## GeMg2O4 (space group Imma), on the lattice of Mg2SiO4
SevenNet-l3i5 (machine-learned potential) results
min. optical phonon freq. at Γ (imag. as negative): 151.4 1/cm

## AlSr2Zn3 (space group P-6m2)
DFT (PBEsol) results
min. optical phonon freq. at Γ (imag. as negative): 68.65 1/cm

## ScGaAl2N4 (space group P3m1), at 6 GPa
r2SCAN meta-GGA results
min. optical phonon freq. at Γ (imag. as negative): 109.9 1/cm
mean phonon thermal conductivity κ_ph at a temperature of 300 K: 78.72 W/m·K
κ_lat ⊥ c at 300 K: 100.6 W/m·K
phonon thermal conductivity along the c-axis at 300 K: 34.87 W/m·K
directionally averaged lattice thermal conductivity at 300 K without isotope scattering: 80.78 W/m·K

## Ga4TeS3 (space group P3m1), -1.5% biaxial strain in the (0001) plane
r2SCAN+D3(BJ) results
min. optical phonon freq. at Γ (imag. as negative): 20.24 1/cm